Computed values

Ni6CuAl intermetallic (P4/mmm) by DFT-r2SCAN → logarithmic volume derivative of the magnetic moment 1.06, modulus of hydrostatic compression 203 GPa
CsCrSe3 (P-1) by r²SCAN+rVV10 → conduction-band effective mass 3.80 m_0
La3NiRh2Sn3 intermetallic (P-62m) by DFT-r2SCAN → electronic density of states N(EF) with SO coupling 0.51 per eV per atom
NiC2N2SeS (Cm), +3% uniaxial deformation along [010] by DFT (LDA) → magnetic moment 0.29 μ_B/atom
Y3Mg3IrPdCu (P-6) by DFT-r2SCAN → Fermi-level DOS projected onto Y 4d orbitals (per eV per Y atom) 1.25, Fermi-level DOS projected onto Ir 5d orbitals (per eV per Ir atom) 0.31, Fermi-level DOS projected onto Pd 4d orbitals (per eV per Pd atom) 0.14, Fermi-level DOS projected onto Cu 3d orbitals (per eV per Cu atom) 0.094
Mg2AuAg intermetallic (Fm-3m), I4/mmm before relaxation by DFT-r2SCAN → formation enthalpy -0.43 eV atom⁻¹
Zr5Au3 (P4/mmm) by DFT-r2SCAN → cell volume per atom 20.8 Å3/atom
Cs8Zr3Ti11GeTaAsO35 (P1) by DFT-HSE06 → calculated Eg 2.61 eV
WSeTe/HfSe2 vdW heterojunction by r²SCAN+rVV10 (remark: unreliable, as it has next to no gap) → binding energy per unit area 15.89 meV/Å², interlayer distance 3.688 Å, interface dipole (ID) -0.253 eV
TaPO5 (P4/nmm) by DFT-HSE06 → calculated Eg (direct) 5.954 eV
interface between CoGa and β-Ga2O3(010) by DFT-r2SCAN → interfacial energy γ 1.35 J/m2
sodium radium iridium hydride (NaRaIrH6) (F-43m), neutral antisite iridium on the sodium sublattice (Ir_Na), 36-atom supercell, elemental reference states by r²SCAN+rVV10 (remark: doubtful: the run may have ended in a false, metastable or unconverged electronic or spin state) → E_f 7.35 eV
Zr4Mn3Ir intermetallic (P2/m) by DFT-r2SCAN → average Bader volume of Zr 16.2 Å³, average Bader volume of Mn 18.9 Å³, average Bader volume of Ir 25.7 Å³
strontium palladium zinc silicide (Sr2Pd6ZnSi) (C2/m) by DFT-r2SCAN → spectral position of the reflectivity minimum 740 nm, dip reflectivity R_dip 47 %
nickel rhodium boride (NiRh3B2) (C2/m) by DFT-r2SCAN → ε1 at 633 nm -6.7, imaginary part of the dielectric function at 633 nm 17
potassium lithium osmium bromide (KLi2OsBr8) (P-1) by r²SCAN+rVV10 → calculated Eg 0.55 eV
MgZn3Se4 (P-43m) by DFT-HSE06 → calculated smallest direct gap 2.64 eV
ZnCl2·3H2O (P-1) by r²SCAN+rVV10 → formation enthalpy -1.16 eV atom⁻¹
Mg6Ge2Si (Immm), at 300 kelvin by DFT-r2SCAN → median phonon mean free path for heat conduction 28 nm, median vg of heat-carrying phonons 3.3 km s⁻¹, median τph (heat carriers) 8.3 ps
scandium zirconium nitride (Sc3ZrN4) (Cmmm) by DFT-r2SCAN → a-axis plasma energy 5.1 eV, plasma energy ħω_p in the b direction 4.9 eV, plasma frequency ωp along c 5.1 eV
LiMnAsO4 (Pnma) by r²SCAN+U → energy above the convex hull 0.0 meV atom⁻¹, calculated density 4.10 g/cm³
MgSnO3 (magnesium metastannate) (R3c), lithium-for-magnesium substitution (Li_Mg), growth conditions most conducive to defect formation by r²SCAN with HSE06 band edges (remark: further charges may be stable) → defect formation energy at mid-gap 1.26 eV
VRuRhAl intermetallic (F-43m) by DFT-r2SCAN → formation enthalpy -0.71 eV atom⁻¹
Sr2GeTe2S2 (P21/m) by r²SCAN + spin-orbit coupling (remark: The undoped crystal's own electrons and holes change the coefficient by 10 μV/K or more up to 10¹⁸ per cm³ at 600 K and up to 10¹⁹ at 900 K, and the second set's often at heavier doping and lower temperature too. Those values hang on the gap, and on giving electrons and holes the same relaxation time. r2SCAN usually makes a gap too narrow. HSE06 gives these bands a gap of 0.99 eV) → σ/τ (undoped, best-conducting axis, 300 K) 1.8e-05 ×10¹⁸ per Ω m s, σ/τ (undoped, best-conducting axis, 600 K) 0.019 ×10¹⁸ per Ω m s, σ/τ (undoped, best-conducting axis, 900 K) 0.26 ×10¹⁸ per Ω m s, undoped electrical conductivity normalised by relaxation time τ (second principal axis, 300 K) 9.5e-06 ×10¹⁸ per Ω m s, undoped electrical conductivity normalised by relaxation time τ (second principal axis, 600 K) 0.0094 ×10¹⁸ per Ω m s, undoped electrical conductivity normalised by relaxation time τ (second principal axis, 900 K) 0.12 ×10¹⁸ per Ω m s